Simulation summary

When InGe2 in C2/m is calculated with HISS, the cell volume per atom is 21.0 Å³/atom.